DFT results

Compound	Space group	Functional	Remark	Result
tetragonal Pb$_2$CdF$_6$	#139	PBE0	-	unit cell volume 287.6 Å³; number of formula units Z 2
rhombohedral Ga$_5$As$_2$Sb$_3$	#160	HSE06	-	cell volume (hexagonal axes) 795.9 Å³; number of formula units Z 3
monoclinic Y$_2$Sc$_3$Rh$_2$	#12	r2SCAN	-	unit cell volume 321.7 Å³; number of atoms in the cell 14; volume per atom 22.98 Å³
trigonal BaAlP$_2$O$_8$	#164	MACE-MPA-0 (machine-learned potential)	-	volume of the conventional unit cell (12 atoms) 170.7 Å³
monoclinic Cu$_2$ZnSnSe$_2$Te$_2$	#5	PBEsol	-	unit-cell volume (Z = 2) 404.1 Å³; volume per atom 25.26 Å³
CaP2O6	C2/m	optPBE-vdW	-	volume of the conventional unit cell (Z = 2) 244.5 Å³
trigonal BaSrAl$_4$O$_8$	#162	SevenNet-l3i5 (machine-learned potential)	-	unit cell volume (14 atoms) 196.2 Å³; volume per atom 14.01 Å³
triclinic Ir$_2$Cd$_3$H$_{12}$	#1	r2SCAN	-	conventional cell volume 172.0 Å³; number of formula units Z 1
monoclinic SnSi$_2$O$_6$	#15	MACE-MPA-0 (machine-learned potential)	-	cell volume (Z = 4) 454.9 Å³
tetragonal CaPd$_2$Zn$_2$	#139	HSE06	-	unit cell volume (10 atoms) 191.6 Å³
NaCaSb	F-43m	PBEsol	-	volume of the conventional unit cell 389.4 Å³; number of formula units Z 4
Hf2Ti3N4	P-3m1	OFR2	-	unit-cell volume (9 atoms) 101.9 Å³; volume per atom 11.32 Å³
tetragonal AlB$_4$N$_5$	#82	rSCAN	-	volume of the unit cell 133.2 Å³; number of formula units Z 2; volume per atom 6.661 Å³
antifluorite K$_2$O	-	r2SCAN	-	volume of the unit cell 257.6 Å³; number of formula units Z 4
monoclinic CaYAgS$_3$	#11	r2SCAN	-	unit cell volume 267.4 Å³; number of atoms in the cell 12; volume per atom 22.28 Å³
orthorhombic SrLa$_3$Mg$_4$	#65	PBEsol	-	unit cell volume (Z = 2) 496.5 Å³
cubic Na$_3$VTe$_4$	#217	r²SCAN+rVV10	-	unit cell volume 481.0 Å³; number of atoms in the cell 16
monoclinic Li$_4$Mg$_2$Mn$_2$Sc$_3$AlO$_{12}$	#5	r²SCAN+U	-	unit cell volume 466.1 Å³; number of atoms in the cell 48
tetragonal CsAuI$_3$ perovskite	-	MACE-MPA-0 (machine-learned potential)	-	cell volume (20 atoms) 913.3 Å³
hexagonal WB$_4$	#194	LDA	-	unit cell volume (Z = 2) 80.61 Å³
PdS	P63/mmc	MACE-MPA-0 (machine-learned potential)	-	volume of the unit cell 66.77 Å³; number of atoms in the cell 4; volume per atom 16.69 Å³
Ag2InVO5	P4mm	PET-OMAD-S (machine-learned potential)	-	unit-cell volume (Z = 1) 117.5 Å³; volume per atom 13.06 Å³
trigonal NbTa$_2$O$_6$	#164	MACE-MPA-0 (machine-learned potential)	doubtful: it relaxed to a cell whose proportions differ from the given one's by over 8%	cell volume V (Z = 1) 95.25 Å³
hexagonal Si$_3$P$_4$	#176	PBE+D3(BJ)	-	unit cell volume 299.6 Å³; number of atoms in the cell 14